Q: What does hybrid DFT (HSE06) give for CaNiO2 (P4/mmm)?
A: The magnetic moment per formula unit is 0.00 μB.

Q: What does r2SCAN+rVV10 give for Mg20Sb13 (R-3m)?
A: The net moment is 0.00 μB/formula unit.

Q: What does DFT (r2SCAN) give for CaNi9Al10 (P3m1)?
A: The total spin moment is 0.00 μB/formula unit.

Task: estimate the DFT (PBE) result for Ti2MoAl (F-43m).
Answer: total magnetic moment 0.00 μB per formula unit

Q: What does DFT (PBEsol) give for CrPt (P4/mmm) (remark: other calculations of this phase find no net moment)?
A: The magnetic moment per formula unit is 0.75 μB.

Task: estimate the DFT (r2SCAN) result for Fe3RuB16 (P2/m) (remark: the magnetic order is undecided).
Answer: magnetic moment 1.16 μB per formula unit

Task: estimate the DFT (r2SCAN) result for RuCuZn2 (Fm-3m).
Answer: net magnetic moment per f.u. 0.00 μ_B

Q: What does DFT (r2SCAN) give for Au2HfIn (Fm-3m)?
A: The total spin moment is 0.00 μB per formula unit.

Q: What does DFT (r2SCAN) give for VMnCoPt (Pmmm) (remark: doubtful)?
A: The net moment is 2.79 μB/formula unit.

Task: estimate the HSE06+D3 result for InOI (Pmmn).
Answer: net moment per formula unit 0.00 μB

Q: What does PBEsol+SOC give for Fe3Sn (P63/mmc)?
A: The magnetic moment per formula unit is 6.56 μB.

Task: estimate the optB86b-vdW result for TaMoTe2S2 (P-3m1).
Answer: net magnetic moment per f.u. 0.00 μ_B

Task: estimate the DFT (PBE) result for Cr3Fe2B (P4_132) (remark: another spin order may be lower).
Answer: magnetic moment 3.25 μB/formula unit

Q: What does r2SCAN+U give for ScV3O9 (C2/c)?
A: The net moment is 0.00 μB/formula unit.

Task: estimate the r2SCAN+rVV10 result for Sb2SiSe5 (P-1).
Answer: total magnetic moment 0.00 μB/formula unit

Task: estimate the optB86b-vdW result for PrHCl2 (P63/mmc) (remark: 4f moments left out).
Answer: total magnetic moment 0.00 μB/formula unit